Calculated properties

When BiNa4H (C2/m) is calculated with r²SCAN+rVV10 shifted to the HSE06 gap, the computed onset above band gap is 0.19 eV, the onset of direct absorption at 10 per μm is 1.73 eV, the direct absorption at 589 nm is 32 per μm and the efficiency of an ideal solar cell 0.5 μm thick by direct absorption is 27.2 %.
We ran r2SCAN meta-GGA on SnPdS (P213) (at 600 K) and found that its lattice thermal conductivity is 5.7 W/(m K), its isotopically pure lattice thermal conductivity is 5.7 W/(m K), its lattice thermal conductivity in 100 nm grains is 3.3 W/(m K), its lattice thermal diffusivity is 2.7 mm²/s, its isochoric heat capacity is 2.08 MJ/(m³ K) and its heat capacity weighted anharmonic linewidth percent of frequency is 1.5.